- Sc₃Co₂Zn (space group No. 123): PBEsol net moment 0.33 μB/formula unit
- Cu₃Ge₃Si₅As₉ (space group No. 3): r²SCAN magnetic moment per formula unit 0.00 μB
- TiNiGa (space group No. 189): PBE total magnetic moment 0.00 μB/formula unit
- Si₃₉C₄₁ (space group No. 6): HSE06 total spin moment per formula unit 0.00 μB
- Mg3As2 (space group Fdd2): r²SCAN+rVV10 total spin moment 0.00 μB per formula unit
- VCoB (space group No. 62): PBE total magnetic moment 0.00 μB per formula unit
- Co4F11 (space group P1): r²SCAN+U net moment per formula unit 1.00 μB
- Sr2La2CoFeO8 (space group Amm2): HSE06 magnetic moment per formula unit 0.00 μB
- Fe₁₀GaB₃ (space group No. 225): r²SCAN magnetic moment 23.54 μB/formula unit
- B19 TiPt (space group Pmma): r²SCAN+rVV10 net moment 0.00 μB per formula unit
- Cu₂(SO₄)₃ (space group No. 148): r²SCAN magnetic moment per formula unit 4.00 μB
- ZrNBr (space group No. 166): r²SCAN net moment 0.00 μB per formula unit